silver chloride (AgCl) [P6_3/mmc] by r2SCAN+rVV10 => unit cell volume 84.08 Å³, number of atoms in the cell 4, volume per atom 21.02 Å³
B2 ScAg [Pm-3m] by PBE => conventional cell volume 40.69 Å³, number of formula units Z 1